DFT results

compound, symmetry, method, cell volume [Å³], number of formula units Z
monoclinic MgCdS2, No. 6, PET-MAD-S 1.6 (machine-learned potential), 204.8, 2